Simulation summary

Within r2SCAN meta-GGA, Ca2GeAs2 in Cmc2_1 is found to have a unit cell volume of 488.6 Å³ and a number of formula units Z of 4.

Within HSE06 hybrid DFT, AuRh2Ge in P4/mmm is found to have a unit cell volume (Z = 1) of 58.81 Å³ and a volume per atom of 14.70 Å³.

Within r2SCAN meta-GGA, BaCuBS3 in Pnma is found to have a unit cell volume (Z = 4) of 527.0 Å³.

GaScO3 in P6_3cm was studied in r2SCAN meta-GGA, where its unit cell volume equals 326.1 Å³ and its number of formula units Z equals 6.

Within r2SCAN meta-GGA, dibarium nitride in R-3m is found to have a unit cell volume (hexagonal axes, Z = 3) of 318.9 Å³.

Within r2SCAN meta-GGA, PbGe2O6 in P-31m is found to have a unit cell volume of 97.11 Å³ and a number of formula units Z of 1.

Zn6Zr4NbTi in I4/mmm was studied in SevenNet-l3i5 (machine-learned potential) (remark: doubtful: it relaxed to a cell whose proportions differ from the given one's by over 8%), where its unit cell volume (Z = 2) equals 428.3 Å³.

Cu3CaSrO5 in Imm2 was studied in DFT (PBEsol), where its unit cell volume (20 atoms) equals 233.8 Å³.

Within r2SCAN meta-GGA, Mo3W2V2 in C2/m is found to have a unit cell volume (14 atoms) of 211.0 Å³ and a volume per atom of 15.07 Å³.

Rb2N3I in P4/mbm was studied in rev-vdW-DF2, where its unit cell volume (12 atoms) equals 311.0 Å³.

Within SevenNet-l3i5 (machine-learned potential), Al2Ga3P2Sb3 in I-4m2 is found to have a unit cell volume (20 atoms) of 517.2 Å³.

Within HSE06 hybrid DFT, CdPb2STe2 in P-3m1 is found to have a unit cell volume of 177.2 Å³, a number of formula units Z of 1 and a volume per atom of 29.53 Å³.